At the PBEsol level, Gd₃AlC (Pm3̄m, No. 221) (-2.4% biaxial strain in the (001) plane) shows a net moment of 4.2 μB per atom.

According to r2SCAN+rVV10, the (100) facet of Co₂Cu₅ (C2/m, No. 12) (8.2 Å film) has a density of states within about 0.2 eV of the Fermi level of 0.536 states/eV per atom, a spin polarisation near the Fermi level of -45.55 % and a largest spin moment on one atom of 2.001 μB.